{"compound": "hexagonal Y3Ir2In4", "space_group": "P-6", "system": "recoil-free γ-ray resonance absorption by iridium-193", "method": "r2SCAN meta-GGA", "mean isomer shift against Ir metal [mm/s]": 0.74}
{"compound": "tetragonal Ir3PdGa4", "space_group": "P4/mmm", "system": "recoil-free γ-ray resonance absorption by iridium-193", "method": "r2SCAN meta-GGA", "mean isomer shift against Ir metal [mm/s]": -1.09}
{"compound": "monoclinic Ir2Ga9", "space_group": "Pc", "system": "recoil-free γ-ray resonance absorption by iridium-193", "method": "r2SCAN meta-GGA", "mean isomer shift against Ir metal [mm/s]": -0.27}
{"compound": "tetragonal Ta2CoNiIr2Zn2", "space_group": "P-4m2", "system": "recoil-free γ-ray resonance absorption by iridium-193", "method": "r2SCAN meta-GGA", "mean isomer shift against Ir metal [mm/s]": 1.33}
{"compound": "tetragonal Y2MnIr4P3", "space_group": "P-4m2", "system": "recoil-free γ-ray resonance absorption by iridium-193", "method": "r2SCAN meta-GGA", "mean isomer shift against Ir metal [mm/s]": 0.09}
{"compound": "PuNi3-type NdIr3", "system": "recoil-free γ-ray resonance absorption by iridium-193", "method": "r2SCAN meta-GGA", "mean isomer shift against Ir metal [mm/s]": 0.92}
{"compound": "Ti6Ir7Al16", "space_group": "Fm-3m", "system": "193Ir Mössbauer spectrum", "method": "r2SCAN meta-GGA", "mean isomer shift against Ir metal [mm/s]": 0.88}
{"compound": "orthorhombic YScIr2Ga4", "space_group": "Amm2", "system": "recoil-free γ-ray resonance absorption by iridium-193", "method": "r2SCAN meta-GGA", "mean isomer shift against Ir metal [mm/s]": 0.53}
{"compound": "triclinic VRu2Ir", "space_group": "P1", "system": "recoil-free γ-ray resonance absorption by iridium-193", "method": "r2SCAN meta-GGA", "mean isomer shift against Ir metal [mm/s]": 1.25}
{"compound": "tetragonal La8Ir5Ag", "space_group": "I-4", "system": "recoil-free γ-ray resonance absorption by iridium-193", "method": "r2SCAN meta-GGA", "mean isomer shift against Ir metal [mm/s]": 2.90}
{"compound": "Sc2Ir3Al9", "space_group": "C2/c", "system": "193Ir Mössbauer spectrum", "method": "r2SCAN meta-GGA", "mean isomer shift against Ir metal [mm/s]": 0.57}